DFT results

Task: estimate the PET-MAD-S 1.6+D3(BJ) (machine-learned potential) result for WMoTe₄ (No. 187).
Answer: volume of the unit cell 154.3 Å³, number of formula units Z 1 and volume per atom 25.72 Å³

Task: estimate the LDA result for MgYPdAg (No. 216).
Answer: unit cell volume 300.0 Å³ and number of formula units Z 4